Calculated properties

Formula  Symmetry  System  Functional  Result
AlBi2Ti4  I4/mcm  -  r²SCAN+DMFT at 600 K with a fixed double counting, paramagnetic  DMFT gap in the paramagnetic phase 0.0 eV; DMFT mass enhancement 1/Z 1.46; DMFT Sommerfeld coefficient Cel/T per formula unit 36.1 mJ/(mol K²); largest instantaneous local magnetic moment along one axis from DMFT 1.68 μ_B; largest long-lived local moment of the paramagnet along a single axis from dynamical mean-field theory 0.41 μ_B
Fe4Ni2Sc2Si6Y  I4/mmm  double counting: fixed, bands: pbesol, kelvin: 300  PBEsol+DMFT at 300 K with a fixed double counting, paramagnetic  DMFT gap in the paramagnetic phase 0.0 eV; DMFT mass enhancement 1/Z 3.12; DMFT Sommerfeld coefficient Cel/T per formula unit 141.4 mJ/(mol K²); largest long-lived local moment of the paramagnet along a single axis from dynamical mean-field theory 1.14 μ_B; largest instantaneous local magnetic moment along one axis from DMFT 2.06 μ_B